Calculated properties

| Crystal | Space group | Method | Slope of ln(magnetic moment) vs. ln(volume) | Bulk modulus under hydrostatic loading [GPa] |
|---|---|---|---|---|
| Cr3Rh7 | C2/m | DFT-r2SCAN | 1.55 | 222 |
| Co2RhSi2 | P4/mbm | DFT-r2SCAN | 3.53 | 237 |
| Ti6MnCo5 | Immm | DFT-r2SCAN | 3.24 | 161 |
| MnGeO3 | Pmma | r2SCAN+U | 0.14 | 192 |